Simulation summary

- CaCo4Ge2Sn4 in I-42m, #121: r²SCAN spin-wave bandwidth 46 meV